{"compound": "phosphorene on BiOBr", "method": "r2SCAN+rVV10 with HSE06 band edges", "remark": "this method failed a lab check: barrier for holes", "valence band offset Ev(BiOBr) − Ev(phosphorene) [eV]": -2.533}
{"compound": "monoclinic Bi2SO10Te2", "space_group": "C2/c", "method": "r2SCAN meta-GGA", "number of electrons in occupied 5p states per Te atom": 1.9, "tellurium 5p band centre (filled states only, valence band top at zero) [eV]": -3.86, "number of electrons in occupied 3p states per S atom": 1.2, "sulfur 3p band centre (filled states only, valence band top at zero) [eV]": -6.13, "number of electrons in occupied 2p states per O atom": 5.0, "oxygen 2p band centre (filled states only, valence band top at zero) [eV]": -2.59}
{"compound": "tetragonal Pa2ScYO8", "space_group": "P-42m", "method": "r2SCAN meta-GGA", "enthalpy of formation [eV per atom]": -3.9}
{"compound": "PdGeS", "space_group": "Pca21", "method": "r2SCAN meta-GGA", "modulus of rigidity (G) [GPa]": 63, "elastic modulus [GPa]": 161}
{"compound": "wurtzite cadmium(II) selenide", "system": "XPS Se 3d5/2 signal", "method": "HSE06 hybrid DFT", "core-level binding energy referenced to the VBM [eV]": 52.26}
{"compound": "monoclinic Re2PdBa4O12", "space_group": "C2/m", "method": "r2SCAN shifted to the HSE06 gap", "theoretical offset of the absorption onset above the band gap [eV]": 0.25, "E_onset (direct absorption, α = 10/μm) [eV]": 3.03, "direct absorption coefficient at 589 nm [per μm]": 0.00, "photovoltaic efficiency limit of a 0.5 μm film from direct optical transitions [%]": 8.3}
{"compound": "tetragonal ordered Hg0.2Cd0.8O", "space_group": "I4/m", "method": "r2SCAN meta-GGA", "CIE 1976 lightness": 55, "a* value": 0.00, "yellowness (b*)": 0.00, "CIE 1976 a,b chroma": 0.00}
{"compound": "fluorite hafnium(IV) oxide (111) surface", "system": "top layer O, then Hf, from the bulk band edges", "method": "r2SCAN meta-GGA", "E_vac − E_VBM [eV]": 7.1}
{"compound": "tetragonal Co2MnHf", "space_group": "P4/mmm", "method": "r2SCAN meta-GGA", "local magnetic moment on Hf [μ_B]": -0.31, "local magnetic moment on Mn [μ_B]": 3.51, "local magnetic moment on Co [μ_B]": 1.22}
{"compound": "trigonal SrBa2As2", "space_group": "P-3m1", "method": "DFT-LDA", "min. optical phonon freq. at Γ (imag. as negative) [cm-1]": 71.08}
{"compound": "triclinic SnZnCu2SeS3", "space_group": "P1", "method": "r2SCAN+SOC", "remark": "The undoped crystal's own electrons and holes change the coefficient by 10 μV/K or more up to 10¹⁹ per cm³ at 600 K and up to 10¹⁹ at 900 K, and the second set's often at heavier doping and lower temperature too. Those values, of which some even have their sign reversed, hang on the gap, and on giving electrons and holes the same relaxation time. r2SCAN usually makes a gap too narrow. HSE06 gives these bands a gap of 1.16 eV", "undoped electrical conductivity over relaxation time at 300 K [×10¹⁸ per Ω m s]": 0.00095, "undoped electrical conductivity over relaxation time at 600 K [×10¹⁸ per Ω m s]": 0.11, "undoped electrical conductivity over relaxation time at 900 K [×10¹⁸ per Ω m s]": 0.65}
{"compound": "rhombohedral Cr3LiCs2F12", "space_group": "R-3m", "method": "r2SCAN+U shifted to the HSE06 gap", "n(0)": 1.52, "electronic dielectric constant": 2.32, "589 nm refractive index": 1.54, "long-wavelength Δn": 0.040, "optical anisotropy Δn (589 nm)": 0.042, "Abbe number (νd)": 64}
{"compound": "monoclinic BiErSr2O6", "space_group": "P2_1/c", "method": "HSE06 hybrid DFT", "remark": "4f levels left out", "theoretical smallest direct gap [eV]": 4.02, "theoretical band gap in the presence of spin-orbit coupling [eV]": 3.80, "theoretical minimum direct band gap with spin-orbit coupling [eV]": 4.04}
{"compound": "hexagonal CuBaAs", "space_group": "P-6m2", "system": "constrained to the BaPdAs lattice", "method": "r2SCAN meta-GGA", "mean distance to the closest neighbouring atom [Å]": 2.834, "⟨d⟩ from the Cu site to its 3 NNs [Å]": 2.515}
{"compound": "monoclinic Ga2RuLu", "space_group": "P2_1/m", "method": "r2SCAN meta-GGA", "Lu-site Vzz [×10²¹ V/m²]": -14.7, "EFG asymmetry parameter η at the Lu site": 0.76, "magnitude of CQ(Lu) [MHz]": 1241, "highest-frequency Lu NQR line [MHz]": 249, "Ru-site Vzz [×10²¹ V/m²]": -4.64, "EFG asymmetry parameter η at the Ru site": 0.23}
{"compound": "InGa6As7", "space_group": "R3m", "method": "DFT (PBEsol)", "bulk modulus [GPa]": 66}
{"compound": "monoclinic MnSO4 (manganous sulfate)", "space_group": "C2/c", "method": "PBEsol+DMFT", "remark": "not the ground state", "largest screened d-shell local moment in the paramagnetic phase [μ_B]": 4.865, "max. d-shell μ_inst [μ_B]": 4.878}
{"compound": "orthorhombic NiSr2Si3", "space_group": "Pmm2", "method": "HSE06 hybrid DFT", "density of states within about 0.2 eV of the Fermi energy [states/eV per atom]": 0.246, "Voigt–Reuss–Hill shear modulus [GPa]": 47.32, "E_VRH [GPa]": 115.7, "isotropic Poisson ratio (VRH)": 0.223, "longitudinal wave velocity of the polycrystalline aggregate [km s⁻¹]": 5.765, "polycrystalline transverse sound velocity [km s⁻¹]": 3.444}
{"compound": "orthorhombic PtCuAsS2", "space_group": "Cmc2_1", "method": "r2SCAN+SOC", "remark": "The undoped crystal's own electrons and holes change the coefficient by 10 μV/K or more up to 10²⁰ per cm³ at 300 K, up to 10²⁰ at 600 K and up to 10²¹ at 900 K, and the second set's often at heavier doping and lower temperature too. Those values, of which some even have their sign reversed, hang on the overlap, and on giving electrons and holes the same relaxation time. r2SCAN can close a real gap. HSE06 gives these bands a gap of 0.43 eV", "intrinsic Seebeck coefficient along the a axis at 300 K [μV K⁻¹]": 5, "intrinsic Seebeck coefficient along the a axis at 600 K [μV K⁻¹]": -8, "intrinsic Seebeck coefficient along the a axis at 900 K [μV K⁻¹]": -24, "Seebeck tensor component Sbb at 300 K without doping [μV K⁻¹]": -58, "Seebeck tensor component Sbb at 600 K without doping [μV K⁻¹]": -81, "Seebeck tensor component Sbb at 900 K without doping [μV K⁻¹]": -71}
{"compound": "monoclinic TeS2 (tellurium disulfide)", "space_group": "C2", "method": "r2SCAN+SOC", "intrinsic electrical conductivity in the most conductive direction divided by the relaxation time at 600 K [×10¹⁸ per Ω m s]": 6.1e-05, "intrinsic electrical conductivity in the most conductive direction divided by the relaxation time at 900 K [×10¹⁸ per Ω m s]": 0.0072, "electrical conductivity divided by relaxation time (undoped, second-best conducting axis, 600 K) [×10¹⁸ per Ω m s]": 5.6e-05, "electrical conductivity divided by relaxation time (undoped, second-best conducting axis, 900 K) [×10¹⁸ per Ω m s]": 0.0061, "undoped electrical conductivity over relaxation time along the third principal axis at 600 K [×10¹⁸ per Ω m s]": 2.1e-05, "undoped electrical conductivity over relaxation time along the third principal axis at 900 K [×10¹⁸ per Ω m s]": 0.0023}
{"compound": "ScI3", "space_group": "R-3", "system": "+3% biaxial strain in the (0001) plane, other dimensions held", "method": "r2SCAN+D3(BJ)", "E(ε) − E(0) [meV/atom]": 8.568, "⟨σ∥⟩ (tension positive) [GPa]": 1.115}
{"compound": "KB5O6(OH)4·2H2O", "space_group": "Aea2", "method": "r2SCAN+rVV10 and r2SCAN", "maximum longitudinal piezoelectric modulus e [C/m2]": 0.07, "largest longitudinal piezoelectric charge coefficient [pC/N]": 6.1, "highest shear-mode piezoelectric charge coefficient [pC/N]": 10.3, "absolute value of the hydrostatic piezoelectric charge coefficient [pC/N]": 0.6, "effective g33 along the optimum direction [mV m/N]": 177, "max. coupling kt² [%]": 0.3}
{"compound": "wurtzite zinc monoxide", "system": "N_{i}", "method": "r2SCAN with HSE06 band edges", "remark": "further charges may be stable", "(3+/+) transition level above the valence band [eV]": 0.13, "(3+/+) transition level below the conduction band [eV]": 2.40, "(+/0) donor level above the valence band [eV]": 1.97, "donor ionization energy (+/0) [eV]": 0.56}
{"compound": "cubic PbS(110) covered by rhombohedral KHoS2(10-14)", "method": "r2SCAN+rVV10", "interface separation energy [J/m²]": 0.51, "shortest interatomic distance across the interface [Å]": 2.84, "potential step due to the interface dipole [eV]": -0.41}